Computed values

AuGa2 intermetallic, (111)-cut slab, ≈10 Å thick, Ga → In substitution at the outermost Ga sites by LDA => WF 4.26 eV
Ca3ZnO (space group Pm-3m), (211) surface by r2SCAN => WF 2.79 eV
Y2Al (space group Pnma), (100) surface, ending in Y over Y by r2SCAN => WF 2.56 eV
CoPd2Pt2 intermetallic (space group I4/mmm), (001) face, outermost layer Pd, subsurface Pt by r2SCAN => WF 5.09 eV